* intermetallic RuNi2Al3 [P-3m1, No. 164]: MACE-MPA-0 (machine-learned potential) formation energy -0.67 eV per atom
* rubidium magnesium hydride (Rb2MgH4) [I4/mmm, No. 139]: RPA@r2SCAN (remark: doubtful: it includes the strain energy of another functional's geometry) formation energy -0.34 eV per atom
* TlBiTe2 [R3m]: r2SCAN+rVV10 formation energy -0.33 eV per atom
* Lu7Y8RuO16(O2)8 [Cm]: r²SCAN formation energy -3.01 eV per atom
* In5PAs4 [I-4m2, No. 119]: PBEsol+D3(BJ) formation energy -0.13 eV per atom
* MgSeO3 [Pnma, No. 62]: r2SCAN+rVV10 formation energy -1.81 eV per atom [observed: MgSeO3 (phase not stated): formation enthalpy = -900.34 kJ/mol, or -1.8663 eV/atom (298.15 K, solution calorimetry)]
* lanthanum gold aluminum germanide (LaAu2AlGe) [P4/nmm, No. 129]: r²SCAN formation energy -0.79 eV per atom
* HfTi2Pt9 [P-3m1]: HSE formation energy -1.09 eV per atom
* intermetallic Y2Ni3Ga4Al [P-4m2, No. 115]: r²SCAN formation energy -0.62 eV per atom
* intermetallic Zn3IrSn8 [Pm-3m, No. 221]: GGA-PBEsol formation energy -0.02 eV per atom
* magnesium cadmium zinc telluride (Mg2CdZnTe4) [I-42m, No. 121]: r²SCAN formation energy -0.80 eV per atom
* yttrium indium oxide (Y6In3O2) [I4/mmm, No. 139]: HSE (remark: doubtful: it includes the strain energy of another functional's geometry) formation energy -1.43 eV per atom
* pseudowollastonite-type SrSiO3: SCAN formation energy -3.28 eV per atom [observed: formation enthalpy = -390.09 kcal/mol, or -3.3832 eV/atom (298 K)]
* lead chromium oxide (PbCrO4) [P21/c, No. 14]: r2SCAN, corrected for spin-orbit coupling formation energy -1.70 eV per atom [observed: formation enthalpy = -930.9 kJ/mol (298.15 K)]
* La2AgZn6 [Fm-3m]: r²SCAN formation energy -0.27 eV per atom
* intermetallic ScPtAuAl [F-43m, No. 216]: GGA-PBEsol formation energy -0.91 eV per atom
* lead bismuth manganese oxide (PbBiMnO4) [P21/c, No. 14]: r2SCAN+U formation energy -1.58 eV per atom
* MnFeB2 [P21/m]: r²SCAN formation energy -0.36 eV per atom
* gallium aluminum telluride (GaAlTe3) [Cmc21, No. 36]: DFT-LDA formation energy -0.33 eV per atom
* Pr2O2Te [I4/mmm, No. 139]: r²SCAN formation energy -3.13 eV per atom
* HgCsSbCl6 [P312, No. 149]: SCAN formation energy -1.18 eV per atom
* Ti2PtS4Se2 [P3m1]: HSE06+D3(BJ) formation energy -1.15 eV per atom
* Zn2Ga3RhO8 [R-3m]: r²SCAN formation energy -1.81 eV per atom
* AlIn2Li2Ge2As [Cmc21, No. 36]: r²SCAN formation energy -0.31 eV per atom
* intermetallic TaAu3 [P4/mmm, No. 123]: PET-OMat-S (machine-learned potential) formation energy -0.10 eV per atom
* intermetallic LaPtSn [F-43m, No. 216]: GGA-PBEsol formation energy -0.92 eV per atom
* potassium silver mercury selenide (KAgHgSe2) [C2/m, No. 12]: r2SCAN+rVV10 formation energy -0.58 eV per atom
* Ti4CN2 [Cmcm, No. 63]: r²SCAN formation energy -1.43 eV per atom
* chromium palladium arsenide (CrPdAs) [Pnma, No. 62]: GGA-PBEsol formation energy -0.18 eV per atom
* intermetallic MgPt3Ag2 [P-3m1, No. 164]: WC (remark: doubtful: it includes the strain energy of another functional's geometry) formation energy -0.20 eV per atom
* Na2MgC2O6 [R-3, No. 148]: revTPSS formation energy -1.87 eV per atom
* intermetallic Sc6Mg2Co [Amm2, No. 38]: r²SCAN formation energy -0.02 eV per atom